{"compound": "Pt8Te", "space_group": "I4/mmm", "method": "DFT-r2SCAN", "volume of the conventional unit cell [Å³]": 287.6, "number of formula units Z": 2, "volume per atom [Å³]": 15.98}
{"compound": "CoFe₃Mn₃", "space_group": "#160", "method": "DFT-r2SCAN", "remark": "not the ground state; doubtful", "volume of the conventional unit cell (hexagonal axes, 21 atoms) [Å³]": 275.6}
{"compound": "PdRuSi", "space_group": "#129", "method": "DFT-PBEsol", "volume of the conventional unit cell (6 atoms) [Å³]": 85.96}
{"compound": "ScC₃O₆H₃", "space_group": "#160", "method": "MACE-MPA-0 (machine-learned potential)", "volume of the conventional unit cell (hexagonal axes, 39 atoms) [Å³]": 354.9}
{"compound": "GaInNa₂S₄", "space_group": "#121", "method": "TPSSh", "volume of the conventional unit cell (16 atoms) [Å³]": 403.3, "volume per atom [Å³]": 25.21}
{"compound": "MnPdNi2", "space_group": "I-4m2", "method": "DFT-PBEsol", "remark": "not the ground state", "volume of the conventional unit cell [Å³]": 96.57, "number of atoms in the cell": 8}
{"compound": "Zr₆CN₅", "space_group": "#164", "method": "DFT (LDA)", "volume of the conventional unit cell [Å³]": 141.4, "number of formula units Z": 1, "volume per atom [Å³]": 11.78}
{"compound": "MgCaS₂", "space_group": "#166", "method": "PET-MAD-S 1.6 (machine-learned potential)", "volume of the conventional unit cell (hexagonal axes, Z = 3) [Å³]": 243.2}